DFT results

- CrGeTe3 [R-3], (0001) surface, ending in 3 Te over Ge, from the bulk band edges: DFT-HSE06 surface electron affinity 4.55 eV
- LiErSe2(0001) surface [R-3m], terminated by half a layer of Li, with Se beneath, from the bulk band edges: DFT-HSE06 (remark: 4f levels left out) surface electron affinity 2.42 eV
- Ag2InBS4 [I-4], (110) surface, ending in AgBS2 over S, from the bulk band edges: DFT-r2SCAN surface electron affinity 4.52 eV
- Ca2ZrTiGe2O10 [P-1], (10-1) surface, ending in Ca over O, from the bulk band edges: DFT-r2SCAN surface electron affinity 2.91 eV
- K2TlVSe4(0 0 1) surface [I-42m], 15.3 Å film: DFT-PBEsol surface electron affinity 4.44 eV
- hexagonal WSi2 [P6222], (10-10) surface, ending in W over 2 Si, from the bulk band edges: DFT-r2SCAN surface electron affinity 3.90 eV
- K4(H6TeO6)(P4O12)·2H2O(1 1 -1) surface [C2/c], terminated by HO (out of KHO), with half a layer of H, O, H (out of HOP), HO (out of HO3), O (out of KH2O), TeO (out of TeO2), KH2 (out of KH2O), HO3, OP (out of HOP) and O beneath, from the bulk band edges: DFT-HSE06 surface electron affinity 2.11 eV
- Ag3CuO2(02-21) surface [R-3m], O-terminated, with Ag3Cu beneath, from the bulk band edges: DFT-r2SCAN surface electron affinity 4.89 eV
- Cd3S2Se [Fdd2], (010) surface, 6.3 Å film: DFT-PBEsol surface electron affinity 4.12 eV
- Bi4Ru2O11(0 1 0) surface [P-1], BiO-terminated, with O and Bi beneath, from the bulk band edges: DFT-r2SCAN surface electron affinity 4.50 eV
- phosphorus pentafluoride (PF5) [I4/m], (1 0 0) facet, terminated by half a layer of F, with F beneath, from the bulk band edges: r2SCAN+rVV10 surface electron affinity 3.17 eV
- beta-lithium metatitanate(1 3 -3) surface [C2/c], Li2TiO3-terminated, with Li2TiO3 beneath, from the bulk band edges: DFT-HSE06 surface electron affinity 2.36 eV